{"formula": "V3Sc2Sb4", "sg": "P-1", "xc": "r2SCAN+rVV10", "maximum local magnetic moment [μB]": 1.95, "spontaneous magnetization [T]": 0.00, "abs((N_↑ − N_↓)/(N_↑ + N_↓)) at E_F [%]": 0.00}
{"formula": "Fe2CrVO6", "sg": "R3", "xc": "r2SCAN+U", "ΔE_f [eV/atom]": -2.07}